Calculated properties

WCrSi4 in P4/mmm by r2SCAN → ΔEf -0.27 eV/atom
low-cristobalite aluminium phosphate by WC (remark: doubtful: it includes the strain energy of another functional's geometry) → ΔEf -2.62 eV/atom [observed: AlPO4 (phase not stated): formation enthalpy = -1733.8 kJ/mol (single crystal, 298 K)]
Ce2NCl2F in Ibam by r2SCAN+U → ΔEf -2.93 eV/atom
Cs2TeCl2Br4 in I4/mmm by PET-OMat-S (machine-learned potential) → ΔEf -1.34 eV/atom
V2TiReS8 in Pmm2 by LDA (remark: doubtful: it includes the strain energy of another functional's geometry) → ΔEf -1.17 eV/atom
Sr2SnO4 in Cmce by MACE-MPA-0 (machine-learned potential) → ΔEf -2.54 eV/atom
RbSb(AsO4)2 in P-3 by r2SCAN → ΔEf -1.53 eV/atom
LaNiNpO6 in P-31c by r2SCAN+U → ΔEf -2.75 eV/atom
La4AgN in Pmmn by r2SCAN → ΔEf -0.55 eV/atom
half-Heusler NdPdBi by r2SCAN → ΔEf -1.07 eV/atom
ScInGaTiO6 in R3 by LDA (remark: doubtful: it includes the strain energy of another functional's geometry) → ΔEf -2.76 eV/atom
HgNp(PO4)2 in C2/m by r2SCAN+U → ΔEf -2.50 eV/atom
Rb2LiInBr6 in Fm-3m by r2SCAN+rVV10 → ΔEf -1.57 eV/atom
CsAc2(IO6)(O2) in P2/m by r2SCAN → ΔEf -2.00 eV/atom
rhodium ditelluride in P-3m1 by LDA → ΔEf -0.41 eV/atom
zirconium diiodide in P63/mmc by HSEsol → ΔEf -1.08 eV/atom [observed: ZrI2 (phase not stated): formation enthalpy = -259 kJ/mol (298 K)]